Calculated properties

Ge3As2Sb (space group C2/m, #12)
functional: HSE06+D3
cell volume (24 atoms): 608.9 Å³
volume per atom: 25.37 Å³

ThCr2Si2-type BaRh2As2 (space group I4/mmm, #139)
functional: PET-MAD-S 1.6 (machine-learned potential)
volume of the unit cell: 214.9 Å³
number of atoms in the cell: 10

CdGeO2 (space group P4mm, #99)
functional: rev-vdW-DF2
unit cell volume (Z = 1): 57.51 Å³
volume per atom: 14.38 Å³

HfCo2 (space group Fd-3m, #227)
functional: DFT (PBEsol)
volume of the conventional unit cell: 310.8 Å³
number of formula units Z: 8
volume per atom: 12.95 Å³

SrPdPt2O6 (space group Cmmm, #65)
functional: hybrid DFT (HSE06)
volume of the conventional unit cell: 242.3 Å³
number of atoms in the cell: 20

Cd6S3SeTe2 (space group Pmm2)
functional: DFT (PBEsol)
conventional cell volume (12 atoms): 339.4 Å³

RaSiO3 (space group Cmc21, #36)
functional: DFT (r2SCAN)
conventional cell volume: 340.0 Å³
number of atoms in the cell: 20

Li2ZrMoO6 (space group R3, #146)
functional: DFT (PBE)
cell volume (hexagonal axes): 331.3 Å³
number of atoms in the cell: 30
volume per atom: 11.04 Å³

MgO (space group F-43m)
functional: MACE-MPA-0 (machine-learned potential)
unit cell volume: 97.56 Å³
number of formula units Z: 4
volume per atom: 12.20 Å³

CoCd2 (space group Fddd)
functional: MACE-MPA-0 (machine-learned potential)
unit cell volume: 873.6 Å³
number of formula units Z: 16

MgCd7SSe7 (space group P3m1, #156)
functional: r2SCAN+SOC
unit cell volume: 449.2 Å³
number of formula units Z: 1
volume per atom: 28.08 Å³

CaReO4 (space group Pbcn, #60)
functional: DFT (r2SCAN)
cell volume V: 325.0 Å³
number of formula units Z: 4

strontium hexafluorozirconate (space group P312, #149)
functional: MS0
unit cell volume (8 atoms): 148.6 Å³

ZrW2 (space group P63/mmc, #194)
functional: HISS
volume of the conventional unit cell: 220.7 Å³
number of formula units Z: 4

Sc6Cu2Au (space group Immm, #71)
functional: DFT (r2SCAN)
volume of the unit cell (Z = 4): 725.4 Å³

B-ditantalum pentoxide
functional: DFT (r2SCAN)
unit cell volume: 335.2 Å³
number of formula units Z: 4

Nb2MnRu (space group Fm-3m, #225)
functional: DFT (r2SCAN)
unit-cell volume (16 atoms): 243.7 Å³

ScAlAs2S8 (space group P-4, #81)
functional: DFT (PBEsol)
cell volume V (Z = 1): 292.9 Å³

MnFe4N5 (space group R3m, #160)
functional: DFT (r2SCAN)
unit cell volume (hexagonal axes): 326.4 Å³
number of formula units Z: 3
volume per atom: 10.88 Å³

BaLaO (space group P4/nmm)
functional: MACE-MPA-0 (machine-learned potential)
volume of the conventional unit cell (6 atoms): 227.9 Å³
volume per atom: 37.99 Å³

SnC7Si4 (space group P1, #1)
functional: DFT (r2SCAN)
volume of the unit cell (Z = 1): 153.9 Å³
volume per atom: 12.82 Å³

SmPdGa (space group Pnma, #62)
functional: DFT (r2SCAN)
unit cell volume (12 atoms): 243.2 Å³

AsSi2TaO8 (space group I-4m2)
functional: MACE-MPA-0 (machine-learned potential)
cell volume V: 261.4 Å³
number of formula units Z: 2

Sn3SSe5 (space group P31m, #157)
functional: DFT (LDA)
unit-cell volume: 216.3 Å³
number of formula units Z: 1

YZrZnCd (space group I4/mmm, #139)
functional: BLYP
unit cell volume (16 atoms): 373.5 Å³

Ag2CdGeS4 (space group Pmn21, #31)
functional: DFT (r2SCAN)
cell volume V: 367.7 Å³
number of atoms in the cell: 16

strontium yttrium tantalate (space group P21/c, #14)
functional: r2SCAN+rVV10
volume of the unit cell (Z = 2): 279.4 Å³

Y3Mg2RhPt2Zn (space group Amm2)
functional: DFT (r2SCAN)
unit cell volume (18 atoms): 368.3 Å³

SmNiBN (space group P4/nmm, #129)
functional: DFT (r2SCAN)
unit cell volume (8 atoms): 95.68 Å³
volume per atom: 11.96 Å³

caesium manganese bromide (space group P63/mmc, #194)
functional: MS2
volume of the unit cell (Z = 2): 330.3 Å³

C6O2F4 (space group P21/c)
functional: r2SCAN+rVV10
volume of the unit cell: 274.8 Å³
number of formula units Z: 2
volume per atom: 11.45 Å³

petzite Ag3AuTe2
functional: SevenNet-0 (machine-learned potential)
volume of the conventional unit cell: 1175 Å³
number of atoms in the cell: 48